Computed values

Crystal  Symmetry  Theory  Net moment per formula unit [μB]
Co₃Mn  Pmmn  DFT-r2SCAN  8.9